DFT results

HgZn7Ge8Te8O48 in P312 by PBE0 => unit cell volume 793.4 Å³, number of formula units Z 1
NiPt3O6 in Cmmm by r2SCAN+U => unit cell volume (20 atoms) 223.2 Å³, volume per atom 11.16 Å³
Al (aluminium) in P6/mmm by r2SCAN+SOC => unit cell volume 49.41 Å³, number of atoms in the cell 3
YScO3 in Pnma by r²SCAN => unit cell volume (20 atoms) 245.0 Å³
Gd2Fe12P7 in Pm by r²SCAN => unit cell volume 272.6 Å³, number of atoms in the cell 21, volume per atom 12.98 Å³
Al8C3N4 in R-3m by GGA-PBE => unit cell volume (hexagonal axes, Z = 3) 504.9 Å³
Y2BiS2 in I4/mmm by HSE => unit cell volume 284.0 Å³, number of atoms in the cell 10
Y7CuIn8Te16 in Cm by HSEsol => unit cell volume 2054 Å³, number of atoms in the cell 64, volume per atom 32.09 Å³